First-principles data

Within r²SCAN, NbHgAg3O4 (No. 1) is found to have a conventional cell volume (Z = 1) of 145.9 Å³. Within r²SCAN, GaAlCuTi6 (No. 174) is found to have a unit cell volume of 145.8 Å³, a number of atoms in the cell of 9 and a volume per atom of 16.20 Å³. Sn2Cu2Ca (No. 63) was studied in r²SCAN, where its unit-cell volume equals 427.0 Å³ and its number of atoms in the cell equals 20. Within r2SCAN+D3(BJ), NbTa3Rb4O12 (No. 229) is found to have a volume of the conventional unit cell (40 atoms) of 521.6 Å³. Within SevenNet-l3i5+D3(BJ) (machine-learned potential), SeP2O6F2 (P-3) is found to have a volume of the unit cell (11 atoms) of 147.6 Å³. cubic perovskite lead metastannate was studied in PBEsol, where its unit-cell volume (5 atoms) equals 67.24 Å³. Within PET-OMAD-S (machine-learned potential), Sn3GaOs8W4 (No. 139) is found to have a volume of the conventional unit cell of 491.6 Å³, a number of atoms in the cell of 32 and a volume per atom of 15.36 Å³. Within r²SCAN, TlHf2C MAX phase is found to have a unit cell volume of 141.4 Å³, a number of formula units Z of 2 and a volume per atom of 17.67 Å³. Y2PdGa (Amm2) was studied in MACE-MPA-0 (machine-learned potential), where its unit cell volume (8 atoms) equals 186.7 Å³ and its volume per atom equals 23.33 Å³. Ti2InN (P63/mmc) was studied in r²SCAN, where its conventional cell volume equals 114.5 Å³ and its number of atoms in the cell equals 8. Ba2PbTiO6 (P4/mmm) was studied in HSE06, where its volume of the conventional unit cell (Z = 1) equals 140.8 Å³. GeMoO4 (P-421m) was studied in r²SCAN, where its volume of the unit cell (Z = 4) equals 246.2 Å³ and its volume per atom equals 10.26 Å³. Within r²SCAN, Al4NbTi3 (No. 6) is found to have a unit cell volume (8 atoms) of 129.7 Å³. GaRhSc2 (No. 225) was studied in r²SCAN, where its unit cell volume (16 atoms) equals 282.6 Å³ and its volume per atom equals 17.66 Å³. Ta6Ni2C3S6 (No. 164) was studied in r2SCAN+rVV10, where its volume of the unit cell (17 atoms) equals 240.9 Å³. Within r2SCAN+rVV10, ZnCo2S4 (Fd-3m) is found to have a unit cell volume of 870.8 Å³ and a number of formula units Z of 8. EuNi4B (P6/mmm) was studied in PBE, where its unit cell volume (12 atoms) equals 154.3 Å³. MgLa2ZrO6 (P21/c) was studied in MACE-MPA-0 (machine-learned potential), where its unit-cell volume (20 atoms) equals 272.6 Å³. BaCsPS4 (No. 62) was studied in r²SCAN, where its volume of the conventional unit cell equals 821.2 Å³ and its number of formula units Z equals 4. Sn2CS2 (No. 139) was studied in rVV10, where its cell volume equals 194.0 Å³ and its number of atoms in the cell equals 10. Si3Ge (No. 115) was studied in GFN1-xTB (tight binding), where its cell volume (4 atoms) equals 90.20 Å³. C2ZnN2 (No. 122) was studied in rVV10 (remark: doubtful: it relaxed to a cell whose proportions differ from the given one's by over 8%), where its cell volume V (40 atoms) equals 766.5 Å³. Within PBEsol, Pd2La3CaSi2 (No. 1) is found to have a conventional cell volume of 395.4 Å³ and a number of atoms in the cell of 16. Within r²SCAN, WZr2Sc5N8 (No. 12) is found to have a unit cell volume of 360.0 Å³, a number of formula units Z of 2 and a volume per atom of 11.25 Å³. Sb4TeSe5 (No. 8) was studied in rev-vdW-DF2, where its unit cell volume (20 atoms) equals 561.3 Å³ and its volume per atom equals 28.06 Å³. Within r²SCAN, V25O32 (No. 5) is found to have a conventional cell volume (Z = 2) of 1167 Å³. Within PBEsol, yttrium fluoroselenide (YSeF) (No. 129) is found to have a unit-cell volume of 103.0 Å³ and a number of atoms in the cell of 6. Within r²SCAN, ZnMn2Au (No. 119) (remark: not the ground state) is found to have a cell volume of 123.1 Å³ and a number of formula units Z of 2. Li3YSc2S3Te3 (P31m) was studied in r²SCAN, where its cell volume equals 298.0 Å³ and its number of formula units Z equals 1. Within r²SCAN, TiFe4Si3 (P4/mmm) is found to have a unit cell volume of 85.52 Å³, a number of atoms in the cell of 8 and a volume per atom of 10.69 Å³. 2H-gallium(III) arsenide was studied in PBE, where its conventional cell volume (Z = 2) equals 95.95 Å³. TaTlS3 (No. 62) was studied in r²SCAN, where its volume of the conventional unit cell (20 atoms) equals 475.2 Å³.